Simulation summary

W2S (space group P4/nmm, No. 129) was studied in rev-vdW-DF2, where its unit cell volume (6 atoms) equals 98.47 Å³.

C9H8N3O5SV (space group P21/m) was studied in r2SCAN+rVV10, where its unit cell volume (Z = 2) equals 553.5 Å³.

Within r²SCAN, CaMg3Nb5 (space group Cm, No. 8) is found to have a unit cell volume of 3133 Å³ and a number of atoms in the cell of 144.

Within r²SCAN, Rh5ZnB2 (space group Immm) is found to have a unit cell volume (16 atoms) of 194.1 Å³ and a volume per atom of 12.13 Å³.

Within revTPSS, scacchite (MnCl2) (space group R-3m) is found to have a unit cell volume (hexagonal axes, 9 atoms) of 259.4 Å³ and a volume per atom of 28.82 Å³.

RbCu3S2 (space group C2/m) was studied in PET-OMat-S (machine-learned potential), where its unit cell volume (24 atoms) equals 453.5 Å³.

HgHBr (space group P1) was studied in HSE06+D3(BJ), where its unit cell volume equals 148.9 Å³ and its number of formula units Z equals 2.

Within vdW-DF-cx, Zr2Te (space group P-3m1, No. 164) is found to have a unit cell volume (3 atoms) of 72.60 Å³.

BAl2As3 (space group Imm2, No. 44) was studied in PET-OMAD-S (machine-learned potential), where its unit cell volume equals 234.2 Å³ and its number of formula units Z equals 2.

Within SevenNet-l3i5 (machine-learned potential), LiKPb2Cl6 (space group R3, No. 146) is found to have a unit cell volume (hexagonal axes, 30 atoms) of 916.9 Å³ and a volume per atom of 30.56 Å³.

Within r²SCAN, Hf2Ag (space group I4/mmm, No. 139) is found to have a unit cell volume of 122.8 Å³ and a number of formula units Z of 2.

Within r²SCAN, Mn2Rh4SnGe (space group P4/nmm, No. 129) is found to have a unit cell volume of 232.3 Å³, a number of formula units Z of 2 and a volume per atom of 14.52 Å³.

rock-salt RbI (space group Fm-3m) was studied in GGA-PBEsol, where its unit cell volume equals 388.0 Å³, its number of atoms in the cell equals 8 and its volume per atom equals 48.50 Å³.

cubic perovskite PbSnO3 (space group Pm-3m, No. 221) was studied in r²SCAN, where its unit cell volume (5 atoms) equals 67.95 Å³.

cubic GaSb was studied in GGA-PBEsol, where its unit cell volume (8 atoms) equals 228.3 Å³.

Within r2SCAN+U, NbVO4 (space group C2/m, No. 12) is found to have a unit cell volume (Z = 4) of 307.2 Å³.

4H-SnS2 was studied in optB88-vdW, where its unit cell volume (Z = 2) equals 141.0 Å³.

NaAg3ZrSe4 (space group P-43m) was studied in GGA-PBEsol, where its unit cell volume (9 atoms) equals 241.5 Å³ and its volume per atom equals 26.83 Å³.

Ti2Ni9Sn (space group R-3m, No. 166) was studied in r²SCAN, where its unit cell volume (hexagonal axes, Z = 3) equals 424.1 Å³.

GaInPSb (space group Pmm2, No. 25) was studied in PET-OMAD-S (machine-learned potential), where its unit cell volume (4 atoms) equals 107.1 Å³.

Ti5Mn4Ru (space group P4/mmm, No. 123) was studied in r²SCAN (remark: doubtful), where its unit cell volume (10 atoms) equals 139.0 Å³.

Within LDA, ScAl2B6 (space group P6/mmm) is found to have a unit cell volume of 77.65 Å³ and a number of atoms in the cell of 9.

GaBiTeSe (space group Cm, No. 8) was studied in LDA, where its unit cell volume (Z = 6) equals 644.7 Å³.

NdNi2As2 (space group I4/mmm) was studied in r²SCAN, where its unit cell volume (10 atoms) equals 166.2 Å³.